DFT results

N3 Ta1 W2 (No. 187) was studied in DFT (PBEsol), where its unit-cell volume (12 atoms) equals 123.4 Å³.

Within SG4, Al1 Zn1 (No. 141) is found to have a unit cell volume (8 atoms) of 122.8 Å³.

NaB6 (Pm-3m) was studied in r2SCAN+rVV10, where its cell volume V equals 71.26 Å³ and its number of formula units Z equals 1.

copper antimony disulfide (No. 166) was studied in DFT (PBE), where its unit cell volume (hexagonal axes, 12 atoms) equals 231.6 Å³.

Within BLYP, TaGe (Cmmm) is found to have a unit cell volume of 82.92 Å³ and a number of formula units Z of 2.

Bi2 Cs1 Fe2 (No. 139) was studied in PET-OMat-S (machine-learned potential), where its unit cell volume equals 270.3 Å³ and its number of formula units Z equals 2.

ζ-Ta4C3 (R-3m) was studied in hybrid DFT (HSE06), where its unit cell volume (hexagonal axes, 21 atoms) equals 256.0 Å³.

Ba1 Bi1 H1 Mg1 (No. 129) was studied in DFT (PBEsol), where its conventional cell volume equals 202.5 Å³, its number of formula units Z equals 2 and its volume per atom equals 25.32 Å³.

Within r2SCAN+rVV10, Mn1 N1 S1 U1 (No. 129) is found to have a unit cell volume of 121.3 Å³, a number of formula units Z of 2 and a volume per atom of 15.16 Å³.

In1 O1 Sc2 (No. 166) was studied in hybrid DFT (HSE06), where its unit cell volume (hexagonal axes) equals 200.5 Å³ and its number of atoms in the cell equals 12.

Be3 Pb3 S2 Se4 (No. 99) was studied in DFT (r2SCAN), where its volume of the unit cell (12 atoms) equals 281.9 Å³.

Ag1 In1 Mg2 S4 (No. 121) was studied in r2SCAN+D4, where its cell volume V (Z = 2) equals 373.5 Å³.